First-principles data

We ran BSE on r2SCAN on MgBe3NOF9 [P3c1] and found that its linear dichroism of the N K edge is 25.69 Mb and its depth of the N K edge's first peak under the conduction band by the Bethe-Salpeter equation is 8.9 eV.